Calculated properties

We ran r²SCAN on La3YNi4 in Pmm2 and found that its number of electrons in occupied 3d states per Ni atom is 8.9 and its occupied Ni 3d band center relative to the Fermi level is -1.81 eV.
When La6Bi3As2Te in C2/m is calculated with r²SCAN+rVV10, the number of electrons in occupied 5d states per La atom is 2.0, the number of electrons in occupied 4f states per La atom is 0.2, the occupied La 4f band center relative to the Fermi level is -1.78 eV, the number of electrons in occupied 6s states per Bi atom is 1.6, the occupied Bi 6s band center relative to the Fermi level is -10.54 eV and the number of electrons in occupied 6p states per Bi atom is 3.7.